DFT results

PBE gives LaRhGe3 (I4mm) a unit cell volume of 202.4 Å³ and a number of formula units Z of 2.
r2SCAN+D3(BJ) gives Hf3 Se5 Te1 (P3m1) a volume of the unit cell (Z = 1) of 233.7 Å³ and a volume per atom of 25.96 Å³.